Task: estimate the evGW0@r2SCAN result for TiSi2-type Al2Ru (-0.75% uniaxial strain along [010]).
Answer: calculated smallest direct gap 1.578 eV

Q: What does DD-RSH-CAM give for O vacancy in KBOF2 [P21/c] (site 4e at 0.14 0.24 0.63) (remark: further charges may be stable)?
A: The transition level above valence band (+2/0) is 6.12 eV and the transition level below conduction band (+2/0) is 5.92 eV.

Q: What does r2SCAN+U+rVV10 give for MnTl2I2Br4 [C2/m, No. 12]?
A: The states at Fermi level with spin-orbit coupling is 0.05 per eV per atom.

Task: estimate the TASK result for InGe2S [P-3m1].
Answer: calculated excess of the least direct gap over the band gap in TASK 0.00 eV

Task: estimate the r2SCAN with HSE06 band edges result for Pr vacancy in LiPrO2 [P21/c] (in the growth that favours it most) (remark: further charges may be stable).
Answer: formation energy with Fermi level in mid gap 0.56 eV

Q: What does r2SCAN with HSE06 band edges give for the oxygen vacancy in Mo4La3O16F [P-1, No. 2] (site 2i at 0.45 0.83 0.0) (remark: further charges may be stable)?
A: The transition level above valence band (+2/+1) is 3.40 eV, the transition level below conduction band (+2/+1) is 1.69 eV, the transition level above valence band (+1/0) is 3.59 eV and the transition level below conduction band (+1/0) is 1.50 eV.

Q: What does r2SCAN + SOC give for holes in SnSiO3 [R-3, No. 148]?
A: The Seebeck coefficient at 300 K (doping 1e+18 per cm³) is 388 μV/K, the Seebeck coefficient at 300 K (doping 1e+19 per cm³) is 199 μV/K and the Seebeck coefficient at 300 K (doping 1e+20 per cm³) is 62 μV/K.

Q: What does r2SCAN+rVV10 give for the Fe (110)/1L-antimonene contact?
A: The unrelaxed work of separation is 1.673 J/m², the spacing is 2.359 Å, the work function of the contact is 5.028 eV and the change of vacuum level on adding the sheet is -0.674 eV.